First-principles data

NaTlCaO3 (space group No. 11) by r²SCAN -> electron DOS mass mde 0.33 m0, effective density of states in the conduction band at room temperature 4.7e+18 cm⁻³, CB1–CB2 separation 1.60 eV, effective mass of holes 1.9 m0, hole density-of-states effective mass 2.2 m0, Nv at room temperature 7.9e+19 cm⁻³
RbGa3Br8 (space group No. 12) by r2SCAN+rVV10 -> electron DOS mass mde 3.4 m0, effective density of states in the conduction band at room temperature 1.6e+20 cm⁻³, CB1–CB2 separation 0.11 eV, effective mass of holes 4.2 m0, hole density-of-states effective mass 9.3 m0, Nv at room temperature 7.1e+20 cm⁻³
C11H15N3O5 (space group No. 2) by r2SCAN+rVV10 -> electron DOS mass mde 4.9 m0, effective density of states in the conduction band at room temperature 2.7e+20 cm⁻³, CB1–CB2 separation 0.19 eV, hole density-of-states effective mass 22 m0, Nv at room temperature 2.6e+21 cm⁻³, energy separation between the two highest valence bands 0.00 eV
LiFeHP2O7 (space group No. 2) by r2SCAN+U -> electron DOS mass mde 22 m0, effective density of states in the conduction band at room temperature 2.6e+21 cm⁻³, energy distance to the next-lowest conduction band with the same spin orientation 0.01 eV, hole density-of-states effective mass 21 m0, Nv at room temperature 2.4e+21 cm⁻³, splitting between the top valence band and the next same-spin band 0.12 eV
LiTlTc2O8 (space group No. 12) by r²SCAN -> electron DOS mass mde 1.8 m0, effective density of states in the conduction band at room temperature 5.9e+19 cm⁻³, CB1–CB2 separation 0.23 eV, effective mass of holes 1.6 m0, hole density-of-states effective mass 3.0 m0, Nv at room temperature 1.3e+20 cm⁻³
CsTlSc2S4 (space group P-6m2) by r²SCAN -> electron DOS mass mde 2.4 m0, effective density of states in the conduction band at room temperature 9.6e+19 cm⁻³, CB1–CB2 separation 0.12 eV, effective mass of holes 0.78 m0, hole density-of-states effective mass 1.1 m0, Nv at room temperature 2.7e+19 cm⁻³
FrFeF3 (space group No. 12) by r2SCAN+U -> electron DOS mass mde 9.0 m0, effective density of states in the conduction band at room temperature 6.8e+20 cm⁻³, energy distance to the next-lowest conduction band with the same spin orientation 0.05 eV, hole density-of-states effective mass 24 m0, Nv at room temperature 3e+21 cm⁻³, splitting between the top valence band and the next same-spin band 0.25 eV
KNaTl2Cl8 (space group No. 82) by r2SCAN+rVV10 -> electron DOS mass mde 0.59 m0, effective density of states in the conduction band at room temperature 1.1e+19 cm⁻³, CB1–CB2 separation 0.85 eV, effective mass of holes 5.8 m0, hole density-of-states effective mass 12 m0, Nv at room temperature 1.1e+21 cm⁻³
Ag3SeF (space group No. 146) by r²SCAN -> electron DOS mass mde 0.51 m0, effective density of states in the conduction band at room temperature 9.2e+18 cm⁻³, CB1–CB2 separation 3.16 eV, effective mass of holes 0.80 m0, hole density-of-states effective mass 4.5 m0, Nv at room temperature 2.4e+20 cm⁻³
USnBr6 (space group No. 2) by r2SCAN+rVV10 -> electron DOS mass mde 15 m0, effective density of states in the conduction band at room temperature 1.5e+21 cm⁻³, energy distance to the next-lowest conduction band with the same spin orientation 0.00 eV, hole density-of-states effective mass 12 m0, Nv at room temperature 1e+21 cm⁻³, splitting between the top valence band and the next same-spin band 0.02 eV
K3NdBi2Se6 (space group No. 12) by r2SCAN+rVV10 -> electron DOS mass mde 0.93 m0, effective density of states in the conduction band at room temperature 2.2e+19 cm⁻³, CB1–CB2 separation 0.74 eV, effective mass of holes 1.0 m0, hole density-of-states effective mass 5.5 m0, Nv at room temperature 3.3e+20 cm⁻³
Cs2Pd(SO4)2 (space group No. 2) by r²SCAN -> electron DOS mass mde 14 m0, effective density of states in the conduction band at room temperature 1.4e+21 cm⁻³, CB1–CB2 separation 3.48 eV, effective mass of holes 10 m0, hole density-of-states effective mass 13 m0, Nv at room temperature 1.2e+21 cm⁻³
dipotassium sulfate (space group No. 62) by r²SCAN -> electron DOS mass mde 0.52 m0, effective density of states in the conduction band at room temperature 9.3e+18 cm⁻³, CB1–CB2 separation 1.37 eV, effective mass of holes 8.3 m0, hole density-of-states effective mass 7.1 m0, Nv at room temperature 4.7e+20 cm⁻³
C15H17N3O (space group P-1) by r2SCAN+rVV10 -> electron DOS mass mde 5.5 m0, effective density of states in the conduction band at room temperature 3.2e+20 cm⁻³, CB1–CB2 separation 0.13 eV, effective mass of holes 6.8 m0, hole density-of-states effective mass 4.7 m0, Nv at room temperature 2.5e+20 cm⁻³
K2Pb2Se2S (space group No. 12) by r2SCAN+rVV10 -> electron DOS mass mde 0.58 m0, effective density of states in the conduction band at room temperature 1.1e+19 cm⁻³, CB1–CB2 separation 0.97 eV, effective mass of holes 0.60 m0, hole density-of-states effective mass 1.8 m0, Nv at room temperature 6e+19 cm⁻³
NaInPaCl6 (space group No. 163) by r2SCAN+rVV10 -> electron DOS mass mde 18 m0, effective density of states in the conduction band at room temperature 1.8e+21 cm⁻³, energy distance to the next-lowest conduction band with the same spin orientation 0.00 eV, energy separation to the opposite-spin conduction band minimum 0.35 eV, hole density-of-states effective mass 19 m0, Nv at room temperature 2.1e+21 cm⁻³
EuGd2BeO5 (space group No. 14) by r²SCAN -> electron DOS mass mde 2.4 m0, effective density of states in the conduction band at room temperature 9.4e+19 cm⁻³, energy distance to the next-lowest conduction band with the same spin orientation 0.00 eV, energy separation to the opposite-spin conduction band minimum 0.14 eV, hole density-of-states effective mass 25 m0, Nv at room temperature 3.1e+21 cm⁻³
Mg2SbH (space group P21/m) by r²SCAN -> electron DOS mass mde 1.2 m0, effective density of states in the conduction band at room temperature 3.4e+19 cm⁻³, CB1–CB2 separation 0.00 eV, effective mass of holes 0.37 m0, hole density-of-states effective mass 0.97 m0, Nv at room temperature 2.4e+19 cm⁻³
C7H14MnO12 (space group No. 2) by r2SCAN+U+rVV10 -> electron DOS mass mde 10 m0, effective density of states in the conduction band at room temperature 8e+20 cm⁻³, energy distance to the next-lowest conduction band with the same spin orientation 0.14 eV, hole density-of-states effective mass 26 m0, Nv at room temperature 3.4e+21 cm⁻³, splitting between the top valence band and the next same-spin band 0.00 eV
Cu2MnGeTe4 (space group I-42m) by r2SCAN+rVV10 -> electron DOS mass mde 0.45 m0, effective density of states in the conduction band at room temperature 7.6e+18 cm⁻³, energy distance to the next-lowest conduction band with the same spin orientation 0.73 eV, effective mass of holes 0.64 m0, hole density-of-states effective mass 0.92 m0, Nv at room temperature 2.2e+19 cm⁻³
Pr3Sb5O12 (space group I-43m) by r²SCAN -> electron DOS mass mde 14 m0, effective density of states in the conduction band at room temperature 1.3e+21 cm⁻³, CB1–CB2 separation 0.00 eV, effective mass of holes 6.0 m0, hole density-of-states effective mass 11 m0, Nv at room temperature 9.3e+20 cm⁻³
In2GeF6 (space group No. 225) by r²SCAN -> electron DOS mass mde 1.3 m0, effective density of states in the conduction band at room temperature 3.9e+19 cm⁻³, CB1–CB2 separation 0.98 eV, effective mass of holes 3.0 m0, hole density-of-states effective mass 7.0 m0, Nv at room temperature 4.6e+20 cm⁻³
Ga2Te2IBr (space group No. 8) by r2SCAN+rVV10 -> electron DOS mass mde 1.0 m0, effective density of states in the conduction band at room temperature 2.5e+19 cm⁻³, CB1–CB2 separation 1.86 eV, effective mass of holes 1.0 m0, hole density-of-states effective mass 1.4 m0, Nv at room temperature 4.1e+19 cm⁻³
RbTlCdSe2 (space group C2/m) by r2SCAN+rVV10 -> electron DOS mass mde 1.6 m0, effective density of states in the conduction band at room temperature 5.3e+19 cm⁻³, CB1–CB2 separation 1.05 eV, effective mass of holes 1.2 m0, hole density-of-states effective mass 1.6 m0, Nv at room temperature 5.2e+19 cm⁻³